BaMg₅ (P6/mmm, No. 191) | DFT-r2SCAN | cell volume V (Z = 1) 175.3 Å³
NiV₂MoO₆ (R3, No. 146) | DFT-PBEsol (remark: not the ground state) | volume of the conventional unit cell (hexagonal axes) 288.5 Å³ | number of formula units Z 3